DFT results

- C₆H₁₂Li₂O₁₂S₂ (P-1, No. 2), electron transport: HSE06 + spin-orbit coupling (remark: The electrons are so heavy that they may hop rather than move in bands, which the calculation assumes) thermopower at 900 K for a doping level of 1e+18 cm⁻³ -753 uV/K, thermopower at 900 K for a doping level of 1e+19 cm⁻³ -554 uV/K, thermopower at 900 K for a doping level of 1e+20 cm⁻³ -355 uV/K, thermopower at 900 K for a doping level of 1e+21 cm⁻³ -145 uV/K
- Rb4OBr2 (I4/mmm): HSE06 + spin-orbit coupling carrier concentration n = p in the undoped material at 900 K 3.5e+15 cm⁻³
- Ca₂Pd₄AlGe₃ (P-4m2, No. 115): r²SCAN DOS(EF) 0.48 per eV per atom
- Mg4GaSn3 (Pmm2): r²SCAN reflectance (λ = 450 nm) 70 %, reflectance (λ = 550 nm) 64 %, reflectance (λ = 633 nm) 58 %, reflectance (λ = 650 nm) 57 %
- BaZrAs₂ (P6₃/mmc, No. 194): HSE06 calculated electronic band gap 0.00 eV
- calcium sulfoaluminate (I-4, No. 82): r²SCAN electron polaron coupling constant α 3.42, stabilisation energy of the electron polaron 182 meV, conduction-band polaron mass 1.1 mₑ, average LO phonon energy 51 meV
- BiSiTe₃ (P-31m, No. 162), vacant Te site (Va(Te)), growth conditions most conducive to defect formation: r2SCAN+rVV10 with HSE06 band edges (remark: further charges may be stable) charge-state +2 formation energy (EF at the VB maximum) 1.42 eV, charge-state +1 formation energy (EF at the VB maximum) 1.76 eV, charge-state 0 formation energy (EF at the VB maximum) 1.60 eV, charge-state -2 formation energy (EF at the VB maximum) 3.06 eV, charge-state -3 formation energy (EF at the VB maximum) 4.41 eV, charge-state -4 formation energy (EF at the VB maximum) 5.91 eV
- P63/mmc Ti2AlC(0001) on P63mc GaN(10-10): r2SCAN+rVV10 (remark: this method failed a lab check: work of separation) ideal work of separation 4.02 J m⁻²
- SrGa₂P₂ (P6₃/mmc, No. 194), for T = 600 K: r²SCAN 50% thermal conductivity accumulation frequency 72 cm⁻¹, 90% thermal conductivity accumulation frequency 138 cm⁻¹
- (001)-oriented Hg₂CdSe₃ surface (Cc, No. 9), top layer Hg₂Cd, then 3 Se and, on the other side, top layer 3 Se, then Hg₂Cd: r2SCAN+rVV10 average surface formation energy 0.63 J m⁻², average isotropic surface stress (positive = tensile) 0.8 N/m
- Gd₂TiO₅ (Pnma, No. 62): r²SCAN bandgap pressure coefficient αP -13.6 meV/GPa, calculated derivative of the band gap with respect to ln V 1.82 eV, calculated volume deformation potential of the minimum direct band gap 1.82 eV, normalized volume derivative of the magnetic moment, (V/M)(dM/dV) 0.02, K 134 GPa
- Sc3Ru2Ir (P-3m1): r²SCAN wavelength of the reflectance dip 700 nm, reflectance at the dip 36 %
- rhombohedral Pr₂Fe₁₇: r²SCAN average net Bader charge per Pr atom 1.41 e, average net Bader charge per Fe atom -0.17 e
- Sr₃Ga₂O₆ (I4/mmm, No. 139), Sr on the Ga site (Sr(Ga)): r2SCAN with HSE06 band edges photoluminescence linewidth at 300 K for recombination of a conduction-band electron with the defect in charge state 0 0.67 eV
- (001)-oriented Ca₅Rh₂ surface (C2/c, No. 15), top layer Ca, then Ca and CaRh: r²SCAN WF 2.65 eV
- Sc₅MgPt₄ (P4/mmm, No. 123): r²SCAN Sc-3d N(EF) per eV per Sc atom 0.63, Pt-5d N(EF) per eV per Pt atom 0.20
- Ti₄FePt₅ (P4/mmm, No. 123): r²SCAN plasma frequency 4.74 eV, rms Fermi velocity ⟨v_F²⟩^(1/2) 4.03 ×10⁵ m/s, product of electrical resistivity ρ and carrier mean free path λ 9.76 ×10⁻¹⁶ Ω m², plasma frequency along the direction where it is lowest 3.24 eV, maximum plasma energy ħω_p 5.33 eV, ρ × λ (best axis) 7.87 ×10⁻¹⁶ Ω m²
- Ba₂BiO₄ (P1, No. 1), electron transport: HSE06 + spin-orbit coupling thermopower at 300 K for a doping level of 1e+18 cm⁻³ -525 uV/K, thermopower at 300 K for a doping level of 1e+19 cm⁻³ -328 uV/K, thermopower at 300 K for a doping level of 1e+20 cm⁻³ -144 uV/K, thermopower at 300 K for a doping level of 1e+21 cm⁻³ -25 uV/K
- ScAg₈Al₄ (I4/mmm, No. 139): r²SCAN reflectance (λ = 450 nm) 52 %, reflectance (λ = 550 nm) 54 %, reflectance (λ = 633 nm) 58 %, reflectance (λ = 650 nm) 60 %
- Y₄RuAl (C2/c, No. 15): r²SCAN Y-4d N(EF) per eV per Y atom 0.91, Ru-4d N(EF) per eV per Ru atom 0.39, Al-3p N(EF) per eV per Al atom 0.52
- La2GaAs (Cmcm): r2SCAN+rVV10 La-5d N(EF) per eV per La atom 0.69, La-4f N(EF) per eV per La atom 0.047, Ga-4s N(EF) per eV per Ga atom 0.005, Ga-4p N(EF) per eV per Ga atom 0.45, As-4s N(EF) per eV per As atom 0.002, As-4p N(EF) per eV per As atom 0.081
- Cu3Au-type PtCu₃, Fe substituting for Pt (Fe(Pt)), 11.1% Fe-doped: HISS (remark: doubtful: the cells may be in different spin or electronic states, so their differences needn't come from the stated change) density of electronic states g(E) within roughly 0.4 eV on either side of the Fermi level 0.199 states/eV per atom, spin polarisation in the vicinity of the Fermi level -4.94 %, net spin magnetic moment per cell 4.013 μB, highest spin moment of any atom 3.632 μB
- Sc₂WSi₂ (P4/mbm, No. 127): r²SCAN (remark: metallic, and in good metals electrons carry most of the heat) ratio of bulk modulus to shear modulus 1.39, speed of longitudinal sound waves 6.56 km s⁻¹, vt 3.98 km s⁻¹, mean acoustic wave velocity 4.40 km s⁻¹, Debye temperature (ΘD) 508 K, minimum lattice thermal conductivity 1.2 W m-1 K-1
- URh2B2C (I4/mmm): r²SCAN largest on-site spin moment (sphere-integrated) 1.99 μB